DFT results

At the GGA-PBEsol level, rhombohedral BTO [R3m] (under uniaxial strain of -0.8% in the [1-100] direction) shows a calculated bandgap energy of 2.1 eV. When BaTiO3 (P4mm) is measured, the band gap is 3.3 eV (n-type).
According to HSE, RaFe2S4 [I4/m] has a calculated bandgap energy of 2.4 eV.